- PdSe2 [Pnnm]: PET-OMat-S (machine-learned potential) unit cell volume 126.9 Å³, number of formula units Z 2
- hafnium phosphide (HfP2) [Pnma, #62]: r2SCAN unit cell volume (12 atoms) 196.8 Å³, volume per atom 16.40 Å³
- cadmium mercury sulfide (CdHgS2) [R3m, #160]: r2SCAN unit cell volume (hexagonal axes, 24 atoms) 617.0 Å³
- Rb6ICl5 [C2/m, #12]: r2SCAN+rVV10 unit cell volume 894.2 Å³, number of atoms in the cell 24, volume per atom 37.26 Å³